SCAN gives Li3Sb [Fm-3m] a volume of the conventional unit cell of 280.4 Å³ and a number of atoms in the cell of 16.

MACE-MPA-0 (machine-learned potential) gives MgLuNO [Pmma] a cell volume of 109.5 Å³, a number of atoms in the cell of 8 and a volume per atom of 13.69 Å³.

r2SCAN meta-GGA predicts that MgHfCu₄ [F-43m, #216] has a cell volume of 338.9 Å³ and a number of atoms in the cell of 24.

r2SCAN meta-GGA gives SrZn₂P₂ [P-3m1, #164] a unit cell volume of 102.3 Å³ and a number of formula units Z of 1.